Calculated properties

1. Rb2LaV2O7 in P-1: r²SCAN (remark: another spin order may be lower) net magnetic moment 1.00 μB per formula unit
2. Ac2Ru2Al in Cmce: r²SCAN net magnetic moment 0.00 μB per formula unit
3. ErSi (erbium monosilicide) in Cmcm: r²SCAN (remark: 4f moments left out) net magnetic moment 0.00 μB per formula unit
4. monoclinic tungsten dioxide: r2SCAN+rVV10 net magnetic moment 0.00 μB per formula unit